DFT results

BiCu₃O₂(SeO₃)₂I (space group Pmmn) / r²SCAN+U+rVV10 / number of electrons in occupied 6s states per Bi atom 1.8 / band center ε_6s − E_VBM of occupied Bi states -8.89 eV / number of electrons in occupied 6p states per Bi atom 1.2 / band center ε_6p − E_VBM of occupied Bi states -4.75 eV / number of electrons in occupied 3d states per Cu atom 9.2 / band center ε_3d − E_VBM of occupied Cu states -3.97 eV
ordered Cs₀.₂Rb₀.₈F (space group C2/m) / DFT-r2SCAN / number of electrons in occupied 5p states per Cs atom 5.9 / band center ε_5p − E_VBM of occupied Cs states -5.18 eV / number of electrons in occupied 4p states per Rb atom 6.0 / band center ε_4p − E_VBM of occupied Rb states -7.50 eV / number of electrons in occupied 2p states per F atom 5.8 / band center ε_2p − E_VBM of occupied F states -0.37 eV
Ni₆Cu₂Ga (space group P4₂/mnm) / DFT-r2SCAN / number of electrons in occupied 4p states per Ga atom 2.7 / gallium 4p band centre (filled states only, Fermi level at zero) -4.36 eV
YbGaGe (space group P6₃/mmc) / DFT-r2SCAN / number of electrons in occupied 4p states per Ga atom 2.0 / gallium 4p band centre (filled states only, Fermi level at zero) -3.88 eV / number of electrons in occupied 4s states per Ge atom 1.2 / germanium 4s band centre (filled states only, Fermi level at zero) -9.25 eV / number of electrons in occupied 4p states per Ge atom 2.9 / germanium 4p band centre (filled states only, Fermi level at zero) -3.35 eV
RbGeH₂ (space group C2) / r²SCAN+rVV10 / number of electrons in occupied 1s states per H atom 1.1 / band center ε_1s − E_VBM of occupied H states -4.36 eV
ErYCu₂O₄ (space group P-3m1) / DFT-r2SCAN / number of electrons in occupied 5d states per Er atom 1.2 / band center ε_5d − E_VBM of occupied Er states -3.93 eV / number of electrons in occupied 4d states per Y atom 1.2 / band center ε_4d − E_VBM of occupied Y states -3.86 eV / number of electrons in occupied 3d states per Cu atom 9.6 / band center ε_3d − E_VBM of occupied Cu states -1.03 eV
BaMoON₂ (space group C222₁) / DFT-r2SCAN / number of electrons in occupied 5p states per Ba atom 5.9 / band center ε_5p − E_VBM of occupied Ba states -11.30 eV / number of electrons in occupied 4d states per Mo atom 3.8 / band center ε_4d − E_VBM of occupied Mo states -3.90 eV / number of electrons in occupied 2p states per O atom 5.1 / band center ε_2p − E_VBM of occupied O states -2.68 eV
DyPtSn (space group P-62m) / DFT-r2SCAN / number of electrons in occupied 5d states per Dy atom 2.1 / dysprosium 5d band centre (filled states only, Fermi level at zero) -2.92 eV / number of electrons in occupied 5d states per Pt atom 9.0 / platinum 5d band centre (filled states only, Fermi level at zero) -3.79 eV / number of electrons in occupied 5s states per Sn atom 1.3 / tin 5s band centre (filled states only, Fermi level at zero) -8.11 eV
Zr₄NbC₄ (space group I4/m) / DFT-r2SCAN / number of electrons in occupied 4d states per Zr atom 2.8 / number of electrons in occupied 4d states per Nb atom 3.9 / niobium 4d band centre (filled states only, Fermi level at zero) -2.62 eV / number of electrons in occupied 2p states per C atom 3.3 / carbon 2p band centre (filled states only, Fermi level at zero) -3.08 eV
RbCuS4 (space group P212121) / DFT-r2SCAN / number of electrons in occupied 4p states per Rb atom 6.0 / band center ε_4p − E_VBM of occupied Rb states -11.03 eV / number of electrons in occupied 3d states per Cu atom 9.7 / band center ε_3d − E_VBM of occupied Cu states -1.86 eV / number of electrons in occupied 3p states per S atom 4.4 / band center ε_3p − E_VBM of occupied S states -3.76 eV
CsNiCl₃ (space group P6₃/mmc) / r²SCAN+U+rVV10 / number of electrons in occupied 5p states per Cs atom 6.0 / band center ε_5p − E_VBM of occupied Cs states -6.07 eV / number of electrons in occupied 3d states per Ni atom 8.3 / band center ε_3d − E_VBM of occupied Ni states -2.89 eV / number of electrons in occupied 3p states per Cl atom 5.6 / band center ε_3p − E_VBM of occupied Cl states -1.60 eV
Li₃MoO₄ (space group Pmmn) / r²SCAN+U / number of electrons in occupied 4d states per Mo atom 3.6 / band center ε_4d − E_VBM of occupied Mo states -5.22 eV / number of electrons in occupied 2p states per O atom 5.1 / band center ε_2p − E_VBM of occupied O states -4.07 eV
La₂CuPuS₅ (space group Cmc2₁) / DFT-r2SCAN / number of electrons in occupied 5f states per Pu atom 5.3 / plutonium 5f band centre (filled states only, Fermi level at zero) -0.75 eV / number of electrons in occupied 3p states per S atom 4.6 / sulfur 3p band centre (filled states only, Fermi level at zero) -3.29 eV
C28H20Br2HgN8O2 (space group P-1) / r²SCAN+rVV10 / number of electrons in occupied 2p states per N atom 3.5 / band center ε_2p − E_VBM of occupied N states -4.88 eV / number of electrons in occupied 1s states per H atom 0.7 / band center ε_1s − E_VBM of occupied H states -6.27 eV / number of electrons in occupied 4p states per Br atom 5.6 / band center ε_4p − E_VBM of occupied Br states -1.87 eV
Sc2SnTe (space group I41/amd) / r²SCAN+rVV10 / number of electrons in occupied 3d states per Sc atom 1.8 / scandium 3d band centre (filled states only, Fermi level at zero) -2.08 eV / number of electrons in occupied 5s states per Sn atom 1.5 / tin 5s band centre (filled states only, Fermi level at zero) -7.27 eV / number of electrons in occupied 5p states per Sn atom 3.4 / tin 5p band centre (filled states only, Fermi level at zero) -1.66 eV
LaSnGe₂ (space group P4/mmm) / DFT-r2SCAN / number of electrons in occupied 5p states per Sn atom 2.3 / tin 5p band centre (filled states only, Fermi level at zero) -2.97 eV / number of electrons in occupied 4s states per Ge atom 1.5 / germanium 4s band centre (filled states only, Fermi level at zero) -7.97 eV / number of electrons in occupied 4p states per Ge atom 2.4 / germanium 4p band centre (filled states only, Fermi level at zero) -2.56 eV